DFT results

When C15 TaCo2 (Fd-3m) is calculated with DFT (LDA), the total magnetic moment per formula unit is 0.27 μB.

We ran DFT (r2SCAN) on ScZrCoPt (F-43m) and found that its total magnetic moment per formula unit is 0.00 μB.

When NaTeOF5 (P-1) is calculated with r2SCAN+rVV10, the total magnetic moment per formula unit is 0.00 μB.

We ran DFT-PBEsol on NiFe (R-3m) and found that its total magnetic moment per formula unit is 3.15 μB.

When MgCrMoO4 (C2) is calculated with DFT (r2SCAN), the total magnetic moment per formula unit is 0.00 μB.

We ran r2SCAN+rVV10 on HgMoS2 (R3m) and found that its total magnetic moment per formula unit is 0.00 μB.

When CrV2MoO6 (R3) is calculated with AM05 (remark: other calculations of this phase find no net moment), the total magnetic moment per formula unit is 0.70 μB.

We ran hybrid DFT (HSE06) on Fe2Co4NiPtB4 (Amm2) (remark: another spin order may be lower) and found that its total magnetic moment per formula unit is 12.49 μB.

When Au2(Se2O5)(SeO3)2 (C2/c) is calculated with r2SCAN+rVV10, the total magnetic moment per formula unit is 0.00 μB.

When RhBF6 (P-1) is calculated with DFT (r2SCAN), the total magnetic moment per formula unit is 0.00 μB.

When Rb4RhO4 (C2/m) is calculated with r2SCAN+rVV10 (remark: another spin order may be lower), the total magnetic moment per formula unit is 3.00 μB.

When Nb11VSi11B (Imm2) is calculated with DFT (r2SCAN) (remark: the magnetic order is undecided), the total magnetic moment per formula unit is 0.31 μB.